According to r2SCAN, quasi-harmonic to first order, at constant pressure, with the electrons' part, if any, MgNiO2 (R-3m) has a heat capacity at constant pressure at 300 K (r2SCAN) of 78.8 J/(mol K).